First-principles data

## Sr$_2$In$_3$ (Fdd2, orthorhombic)
r2SCAN meta-GGA results
calculated bandgap energy: 0.00 eV

## CoNi$_5$ (P4/mmm, tetragonal), +1.6% strain along [110], no Poisson relaxation
HSE03 results
remark: doubtful: the cell isn't fully relaxed
calculated bandgap energy: 0.00 eV

## LaAu$_4$Zn (F-43m, cubic)
HSE06 hybrid DFT results
calculated bandgap energy: 0.00 eV

## P-Ti$_3$AlC
r2SCAN meta-GGA results
calculated bandgap energy: 0.00 eV

## HgCd$_2$NpO$_6$ (R3, rhombohedral)
HSE06 hybrid DFT results
calculated bandgap energy: 3.01 eV

## Sr$_2$YAlTe$_5$ (Cmc2$_1$, orthorhombic)
r2SCAN+rVV10 results
calculated bandgap energy: 1.42 eV

## Zr2Rh5AlB2 (P4/mbm)
r2SCAN meta-GGA results
calculated bandgap energy: 0.00 eV

## ZrTiTe$_4$ (P2/m, monoclinic), (100) plane strained biaxially by +2.4%
HSE06+D3(BJ) results
calculated bandgap energy: 0.00 eV

## BaMgGeSe4 (P4/nbm)
RS-DDH results
calculated bandgap energy: 3.18 eV

## C$_{13}$H$_6$Cl$_2$N$_3$O$_2$ (P2$_1$/c, monoclinic)
r2SCAN+D3(BJ) results
calculated bandgap energy: 0.83 eV

## CsKPbCl4 (I4mm)
HSE06 hybrid DFT results
calculated bandgap energy: 3.46 eV

## Mn2B (I4/mcm), -1.5% uniaxial strain along [100]
SCAN results
calculated bandgap energy: 0.00 eV
expt.: unstrained Mn2B (phase not stated): band gap = 0 eV (a metal, no gap)